DFT results

Within r2SCAN with HSE06 band edges, the Ge (100)–TiAl interface (remark: this method failed its lab check) is found to have an E<sub>c</sub> − E<sub>F</sub> at the interface of 0.43 eV and an E<sub>F</sub> − E<sub>v</sub> at the interface of 0.22 eV.
Within r2SCAN+rVV10 with HSE06 band edges, the Zr-terminated SrZrO<sub>3</sub> (010) (orthorhombic perovskite type)–CuAu (101) interface is found to have an E<sub>c</sub> − E<sub>F</sub> at the interface of 2.40 eV.
Within r2SCAN+rVV10 with HSE06 band edges, the InTaO<sub>4</sub> (010) (wolframite type)–Pd (111) interface is found to have an E<sub>c</sub> − E<sub>F</sub> at the interface of 2.39 eV.
Within r2SCAN+rVV10 with HSE06 band edges, a ZrAl<sub>3</sub> (001) contact to CaF<sub>2</sub> (111) (remark: this method failed a lab check: a barrier's change between two metals on one substrate) is found to have an E<sub>c</sub> − E<sub>F</sub> at the interface of 2.48 eV and an E<sub>F</sub> − E<sub>v</sub> at the interface of 7.01 eV.